First-principles data

PdAgSn2 (P-3m1) / r2SCAN / unit cell volume (4 atoms) 86.16 Å³ / volume per atom 21.54 Å³
AlScYN3 (Imm2) / PET-OMAD-S+D3(BJ) (machine-learned potential) / unit cell volume 133.5 Å³ / number of formula units Z 2 / volume per atom 11.13 Å³
Ag2Mn3Ru (Pm) / PET-OMat-S (machine-learned potential) (remark: doubtful) / unit cell volume (6 atoms) 92.84 Å³
Pd6MnTa (P4/mmm) / r2SCAN / unit cell volume (Z = 1) 120.2 Å³
MoSSe (P-3m1) / PBE+D3(BJ) / unit cell volume 110.9 Å³ / number of atoms in the cell 6
ordered Ga0.5Al0.5 (C2/m) / r2SCAN / unit cell volume (4 atoms) 66.24 Å³ / volume per atom 16.56 Å³
AlCoBa2 (R3m) / BEEF-vdW / unit cell volume (hexagonal axes, 12 atoms) 432.2 Å³ / volume per atom 36.02 Å³
ZnCu2Pb2O2S2 (I4/mmm) / PBEsol / unit cell volume (Z = 2) 276.3 Å³
RuGe4 (P3121) / PET-OMat-S (machine-learned potential) / unit cell volume 267.8 Å³ / number of formula units Z 3
tetragonal Mo5Si3 (I4/mcm) / r²SCAN+rVV10 / unit cell volume 452.5 Å³ / number of formula units Z 4 / volume per atom 14.14 Å³
AlBaGeH (P3m1) / LDA / unit cell volume 80.39 Å³ / number of atoms in the cell 4
Sn4PtIr3 (P63/mmc) / r2SCAN / unit cell volume 314.4 Å³ / number of atoms in the cell 16